Compound & Space group & Functional & Result \\
\hline
PbCdSe$_2$ & #8 & rev-vdW-DF2 & volume of the conventional unit cell (Z = 2) 219.9 Å³ \\
RuB & #187 & r²SCAN & unit cell volume 20.10 Å³; number of atoms in the cell 2 \\
Ga2AlInAs3Sb & Cm & HISS & cell volume 403.1 Å³; number of formula units Z 2 \\
Ag$_2$CoNiAl$_4$ & #99 & r²SCAN & conventional cell volume 111.0 Å³; number of atoms in the cell 8 \\